Q: What does GGA-PBEsol give for Au3Cu2Ge (No. 65)?
A: The conventional cell volume (12 atoms) is 182.2 Å³.

Task: estimate the HISS result for Rb2SnGeSbBi (No. 8).
Answer: cell volume (24 atoms) 893.6 Å³

Q: What does PET-OMat-S (machine-learned potential) give for VRu3Ge2 (P4/mmm)?
A: The unit cell volume (6 atoms) is 83.17 Å³.

Task: estimate the revTPSS result for tetragonal InTlSe2.
Answer: unit cell volume 443.7 Å³ and number of formula units Z 4

Q: What does HSE12s+SOC give for TiAg2Li2S4 (No. 21)?
A: The cell volume V (18 atoms) is 463.0 Å³ and the volume per atom is 25.72 Å³.

Task: estimate the PET-OMAD-S (machine-learned potential) result for Sb2AlNAs2 (P-3m1).
Answer: conventional cell volume (6 atoms) 112.1 Å³

Q: What does LDA give for Mg3SeTe2 (No. 156)?
A: The cell volume (Z = 1) is 183.0 Å³ and the volume per atom is 30.50 Å³.

Task: estimate the MACE-MPA-0 (machine-learned potential) result for NbCrCN (No. 123) (remark: not the ground state).
Answer: conventional cell volume 39.89 Å³ and number of formula units Z 1